compound; space group; method; vibrational contribution to the entropy at 50 K [J/(mol K)]; vibrational contribution to the entropy at 100 K [J/(mol K)]; vibrational contribution to the entropy at 200 K [J/(mol K)]; vibrational contribution to the entropy at 298 K [J/(mol K)]; vibrational contribution to the entropy at 600 K [J/(mol K)]; vibrational contribution to the entropy at 1000 K [J/(mol K)]
CuB2O4; I-42d; DFT-r2SCAN; 2.1; 11.9; 39.9; 70.7; 153.3; 231.0